compound & space group & functional & remark & volume of the conventional unit cell [Å³] & number of atoms in the cell \\
\hline
tetragonal MnBaP & P4/nmm & HSEsol & doubtful: it relaxed to a cell whose proportions differ from the given one's by over 8% & 168.2 & 6 \\